DFT results

When cubic CoCuBe₆ (Fm3̄m) is calculated with r2SCAN, the largest atom-resolved magnetic moment is 1.01 μ_B, the saturation magnetisation μ_0M_s is 0.17 T, the magnitude of the spin polarisation of the Fermi-level density of states is 23 % and the ferromagnetic stabilization energy relative to the lowest competing magnetic order is 32.7 meV per magnetic atom.

When non-crystalline 57ZnO·31.3SnO₂·11.7Ga₂O₃ is calculated with r2SCAN with HSE06's shift (remark: a learned potential made the glass), the n at 633 nm is 2.021.

We ran r2SCAN+rVV10 on trigonal PbBi₄Te₇ (P3̄m1) and found that its avg. on-site spring constant k of Pb is 47 N/m, its avg. on-site spring constant k of Bi is 71 N/m and its avg. on-site spring constant k of Te is 67 N/m.

When Mg2Ni3Si2 (Pmma) is calculated with r2SCAN, the N(E_F) is 0.37 per eV per atom.

When Rb2Co(SO4)2·6H2O (P21/c) is measured, the refractive index is 1.4916 (at 589 nm, middle principal value, 298 K). When Tutton salt Rb₂Co(SO₄)₂·6H₂O is calculated with r2SCAN+U shifted to the HSE06 gap, the index of refraction at 589 nm approximately perpendicular to the bc-plane is 1.51, the refractive index n_b at 589 nm is 1.52 and the n(589 nm) at 5° from c is 1.53.

We ran PBEsol on rhombohedral Pb₃Ge₂Se₂Te₃ (R3m) and found that its formation energy is -0.3 eV atom⁻¹.

We ran r2SCAN+U+rVV10 on a (110) slab of monoclinic NiRe₂O₈ (nickel perrhenate) (C2/m) (terminated by a half-occupied layer of O, with a half-occupied layer of O and Re beneath) and found that its computed surface electronic gap is 3.66 eV.

When monoclinic Na₃Ce₂ThS₆ (C2/m) is calculated with r2SCAN, the absolute value of the spin moment μ_S at the Ce site (SOC included) is 1.09 μ_B.

We ran TM on rhombohedral Li₄ZnN₂ (R3̄m) and found that its average volume per atom is 10 Å3/atom.

When CsCl-type ThBi is calculated with HSE06, the formation energy is -0.7 eV atom⁻¹.

We ran r2SCAN on trigonal Ga₂InPAs₂ (P3m1) and found that its crystallographic density D_x is 5.073 g cm⁻³, its mean nearest-neighbour (NN) spacing is 2.448 Å, its unit-cell parameter a is 4.059 Å, its lattice parameter c is 19.96 Å and its average distance from the In site to its 4 nearest neighbors is 2.562 Å.

We ran r2SCAN+rVV10 on BaAl2Se2S2 (Cccm) (at 600 K) and found that its median phonon group velocity (heat-carrying modes, κ_max direction) is 1.6 km s⁻¹ and its median heat-carrier lifetime in the most thermally conductive direction is 3.9 ps.